Simulation summary

## VO in P63/mmc, transition: Néel
r2SCAN+U fit to orders results
θ_CW (fit to energies of magnetic configurations): -2759 K